* Ta2Zn3Al (P63/mmc): r²SCAN states at the Fermi level per eV per atom of its element (Ta 5d) 0.81, states at the Fermi level per eV per atom of its element (Zn 3d) 0.021, states at the Fermi level per eV per atom of its element (Al 3p) 0.20
* Cu3GeO4 (I-42m): r²SCAN+U states at the Fermi level per eV per atom of its element (Cu 3d) 0.35, states at the Fermi level per eV per atom of its element (Ge 4s) 0.003, states at the Fermi level per eV per atom of its element (Ge 4p) 0.007, states at the Fermi level per eV per atom of its element (O 2p) 0.094
* Y5Rh2Ag (I4/mcm, tetragonal): r²SCAN states at the Fermi level per eV per atom of its element (Y 4d) 0.73, states at the Fermi level per eV per atom of its element (Rh 4d) 0.20, states at the Fermi level per eV per atom of its element (Ag 4d) 0.039
* BaInGa (P-6m2, hexagonal): r²SCAN states at the Fermi level per eV per atom of its element (Ba 5d) 0.53, states at the Fermi level per eV per atom of its element (In 5s) 0.006, states at the Fermi level per eV per atom of its element (In 5p) 0.45, states at the Fermi level per eV per atom of its element (Ga 4s) 0.006, states at the Fermi level per eV per atom of its element (Ga 4p) 0.54